{"compound": "diamond-cubic Ge", "space_group": "Fd-3m", "system": "Bi on Ge's site next to N on Ge's site", "method": "HSE06 hybrid DFT", "remark": "shallow levels aren't counted", "lowest-energy charge state throughout the bandgap [e]": 0}